DFT results

According to r2SCAN+U, orthorhombic LiMnAsO₄ [Pnma, no. 62] has an E_form of -1.95 eV per atom.
At the MACE-MPA-0 (machine-learned potential) level, rhombohedral MnGe₃S₂Te₂ [R3̄m, no. 166] shows an E_form of -0.17 eV per atom.
At the DFT (r2SCAN) level, monoclinic Ta₇P₄ [C2/m, no. 12] shows an E_form of -0.82 eV per atom.
At the DFT (r2SCAN) level, tetragonal NiPd₄Pt₃ [I4/mmm, no. 139] shows an E_form of -0.04 eV per atom.